Simulation summary

hybrid DFT (HSE06) run on TiAgZnAl (space group #47) (remark: doubtful: it relaxed to a cell whose proportions differ from the given one's by over 8%; without LO-TO splitting) finished: highest zone-center phonon frequency = 345 cm-1
HSE06 + spin-orbit coupling run on SrCa2Te3 (space group #71), CB electrons finished: highest power factor over relaxation time (300 K) = 10 ×10¹⁰ W/(m K² s), highest power factor over relaxation time (600 K) = 27 ×10¹⁰ W/(m K² s), highest power factor over relaxation time (900 K) = 47 ×10¹⁰ W/(m K² s)
DFT (r2SCAN) run on Ce2Fe2O3S2 (space group I4/mmm) finished: field gradient Vzz (Fe) = -5.14 ×10²¹ V/m², field gradient's asymmetry (Fe) = 0.37, field gradient Vzz (S) = -3.63 ×10²¹ V/m², field gradient's asymmetry (S) = 0.08, quadrupole coupling size (S) = 6.09 MHz, highest NQR line (S) = 3.05 MHz
DFT (r2SCAN) run on Sc4O (space group #64) (remark: the magnetic order is undecided) finished: net magnetic moment = 0.5 μB/atom
DFT (r2SCAN) run on Na2SrLa2ZrTi2O11 (space group P4bm) finished: net magnetic moment = 0.0 μB/atom
DFT (r2SCAN) run on Co13Ir2 (space group #2) finished: sizes of spin moments (with spin-orbit coupling, Co) = 2.00 μB, sizes of spin moments (with spin-orbit coupling, Ir) = 0.74 μB, net spin moment (with spin-orbit coupling) = 26.15 μB per formula unit
r2SCAN+rVV10 run on C26H22N6S8 (space group #2) finished: volume = 12 Å³/atom
r2SCAN+rVV10 run on TlCdFBr2 (space group #11), (001) biaxial strain, ε = -0.5% finished: lattice constant a = 7.903 Å, lattice constant b = 4.021 Å, lattice constant c = 8.849 Å, density = 6.176 g/cm³, mean distance to the nearest neighbour = 2.503 Å, shortest distance from Br to its first shell of neighbours = 2.715 Å